Formula  Space group  System  Theory  Result  lab value
GaSe  C2/m  -  r2SCAN+rVV10  isochoric heat capacity C_V at T = 50 K 16.0 J/(mol K); isochoric heat capacity C_V at T = 100 K 32.0 J/(mol K); isochoric heat capacity C_V at T = 200 K 43.8 J/(mol K); isochoric heat capacity C_V at T = 298 K 47.0 J/(mol K); isochoric heat capacity C_V at T = 600 K 49.2 J/(mol K); isochoric heat capacity C_V at T = 1000 K 49.6 J/(mol K)  GaSe (phase not stated): heat capacity = 48.6 J/(mol K) (single crystal, 298.15 K, calorimetry)
KSrHfWO6  F-43m  -  a learned potential, harmonic, on a structure that the potential relaxed and DFT didn't  ω_upper/ω_lower of the lowest phonon gap (MLIP, 1 if none) 1.3; zero-point vibrational energy (ZPVE) from a machine-learning interatomic potential 58.1 meV per atom; vibrational entropy at 298 K from a machine-learning potential 229 J/(mol K)  -
ScCoSn  Cmcm  -  r²SCAN  E_above_hull 57 meV per atom; E_coh 4.42 eV/atom; density of states at the Fermi energy 0.58 per eV per atom; unrenormalised electronic heat capacity coefficient 4.11 mJ/(mol K²); density 6.88 g/cm3; heat of formation with spin-orbit effects included -0.417 eV/atom  -
SrRhRuO6  P312  -  r²SCAN  isochoric heat capacity C_V at T = 50 K 30.6 J/(mol K); isochoric heat capacity C_V at T = 100 K 71.1 J/(mol K); isochoric heat capacity C_V at T = 200 K 135.0 J/(mol K); isochoric heat capacity C_V at T = 298 K 171.9 J/(mol K); isochoric heat capacity C_V at T = 600 K 208.8 J/(mol K); isochoric heat capacity C_V at T = 1000 K 218.7 J/(mol K)  -
YCoGe2  Immm  -  r²SCAN  E_above_hull 16 meV per atom; E_coh 4.76 eV/atom; density of states at the Fermi energy 0.34 per eV per atom; unrenormalised electronic heat capacity coefficient 3.20 mJ/(mol K²); density 7.03 g/cm3  -
Na4Al3Si3O12I  P-43n  -  r²SCAN  isochoric heat capacity C_V at T = 50 K 78 J/(mol K); isochoric heat capacity C_V at T = 100 K 182 J/(mol K); isochoric heat capacity C_V at T = 200 K 315 J/(mol K); isochoric heat capacity C_V at T = 298 K 396 J/(mol K); isochoric heat capacity C_V at T = 600 K 506 J/(mol K); isochoric heat capacity C_V at T = 1000 K 545 J/(mol K)  -
Pd2Pt2Zn  Immm  -  r²SCAN  E_above_hull 43 meV per atom; E_coh 4.48 eV/atom; density of states at the Fermi energy 0.96 per eV per atom; unrenormalised electronic heat capacity coefficient 11.30 mJ/(mol K²); density 15.04 g/cm3; heat of formation with spin-orbit effects included -0.259 eV/atom  -
Er2Fe2Si2C  C2/m  -  r²SCAN  E_above_hull 0.0 meV per atom; density of states at the Fermi energy 0.34 per eV per atom; unrenormalised electronic heat capacity coefficient 5.60 mJ/(mol K²); density 8.04 g/cm3; total moment (4f moments not included) 0.00 μB per formula unit  -
V2CuSi  Ama2  -  PBEsol+DMFT  electronic specific heat coefficient 8.956 mJ/(mol K²)  -
Zr2S  P63/mmc  -  GGA-PBEsol  wavenumber of the lowest-lying optical phonon at the Brillouin zone centre (negative if imaginary) 77.85 cm^-1; isotropically averaged linear thermal expansion coefficient (TEC) at 300 K 6.194 ×10⁻⁶ K⁻¹; α_⊥c(300 K) 5.015 ×10⁻⁶ K⁻¹; c-axis coefficient of thermal expansion (CTE) at 300 K 8.551 ×10⁻⁶ K⁻¹; Grüneisen coefficient at a temperature of 300 K 1.206; C_P(T = 300 K) 70.20 J/(mol K)  -
SrFeCoP2  I-4m2  -  PBEsol+DMFT  electronic specific heat coefficient 6.900 mJ/(mol K²)  -
V2CS2  P-3m1  2D sheet, 1 layer  PBEsol+DMFT  electronic specific heat coefficient 4.280 mJ/(mol K²)  -
CaZnO2  Pna21  -  r²SCAN  S_vib(50 K) 7.6 J/(mol K); S_vib(100 K) 24.8 J/(mol K); S_vib(200 K) 60.4 J/(mol K); S_vib(298 K) 90.4 J/(mol K); S_vib(600 K) 152.8 J/(mol K); S_vib(1000 K) 202.0 J/(mol K)  -
Y4GaN3  P63/mmc  -  r²SCAN  E_above_hull 83 meV per atom; E_coh 5.79 eV/atom; density of states at the Fermi energy 0.22 per eV per atom; unrenormalised electronic heat capacity coefficient 4.24 mJ/(mol K²); density 5.64 g/cm3  -
TlAlPAs  R3m  -  PET-OMAD-S (machine-learned potential)  entropy at 298.15 K 132.32 J/(mol K)  -
MgInGaTe4  I-4  -  r2SCAN, harmonic, at constant volume  lattice specific heat at 298 K in the harmonic approximation (r2SCAN) 168.0 J/(mol K)  -